Computed values

## monoclinic bismuth chromite
r2SCAN+U results
elastic constant C46: 9.2 GPa

## bilayer with GaS on top of Sb2Te2Se
r2SCAN+rVV10 with HSE06 band edges results
remark: this method failed a lab check: barrier for holes
valence band offset Ev(Sb2Te2Se) − Ev(GaS): 1.614 eV

## Cd2Sb2O7 (cadmium pyroantimonate) in Imma
r2SCAN meta-GGA results
elastic constant C44: 91.0 GPa
elastic constant C55: 83.7 GPa
elastic constant C66: 90.0 GPa

## Ruddlesden-Popper strontium orthotitanate, Ti_i center, at the allowed chemical potentials that minimize its formation energy
r2SCAN with HSE06 band edges results
remark: further charges may be stable
formation energy (EF = Eg/2): -3.75 eV

## Sr-Mg-Sn compound Sr2MgSn in Fm-3m
r2SCAN meta-GGA results
Im ε_inter at ħω = 0.5 eV: 50
Im ε_inter at ħω = 0.75 eV: 23
Im ε_inter at ħω = 1 eV: 20
Im ε_inter at ħω = 1.25 eV: 27
Im ε_inter at ħω = 1.5 eV: 20
Im ε_inter at ħω = 2 eV: 17

## AuVO4 (gold vanadium oxide) in Cc
r2SCAN+rVV10 results
theoretical bandgap: 1.84 eV

## FeCs4SbCl12 in P4/mmm
HSE06 hybrid DFT results
largest magnitude of the magnetisation integrated over one Fe-centred atomic sphere: 4.13 Bohr magnetons

## AgCl4 in C2/m
rev-vdW-DF2 results
DOS near EF (about ±0.4 eV): 0.418 states/eV per atom

## Y2Pd6Si (yttrium palladium silicide) in Fm-3m
r2SCAN meta-GGA results
unscreened plasma frequency: 2.76 eV
vF,rms: 3.55 ×10⁵ m/s
resistivity–mean free path product (ρλ): 30.0 ×10⁻¹⁶ Ω m²

## NaTl3Cl6 (sodium thallium chloride) in P21/c
r2SCAN+rVV10 results
effective mass of holes at 3° to the ab-plane normal: 1.4 mₑ
mh* (∥ b): 2.8 mₑ
effective hole mass along a direction 3° from the a axis: 5.6 mₑ

## Zr6AlS2 (zirconium aluminum sulfide) in Pnnm
r2SCAN meta-GGA results
mean net atomic charge of Zr from Bader analysis: 0.80 e
mean net atomic charge of Al from Bader analysis: -1.49 e
mean net atomic charge of S from Bader analysis: -1.65 e

## BaCeGe2 (barium cerium germanide) in Cmcm
DFT (PBEsol) results
DOS near EF (about ±0.2 eV): 2.398 states/eV per atom
spin polarization near EF: 61.34 %
maximum atom-resolved spin moment: 0.679 Bohr magnetons

## HgAg2GeTe4 in I-42m
r2SCAN+rVV10 results
average Bader volume of Ag: 25.0 Å³
average Bader volume of Hg: 30.0 Å³
average Bader volume of Ge: 21.1 Å³
average Bader volume of Te: 38.0 Å³

## GeAsTe3 in P21/m
r2SCAN+rVV10 results
elastic constant C11: 42.6 GPa
elastic constant C12: 22.2 GPa
elastic constant C13: 19.1 GPa
elastic constant C22: 81.4 GPa
elastic constant C23: 20.8 GPa
elastic constant C33: 65.6 GPa

## La2GeSe in I41/amd
r2SCAN meta-GGA results
theoretical bandgap: 0.00 eV

## Ag-Al compound AgAl in R-3m
r2SCAN meta-GGA results
Im ε_inter at ħω = 3 eV: 9.2
Im ε_inter at ħω = 5 eV: 2.5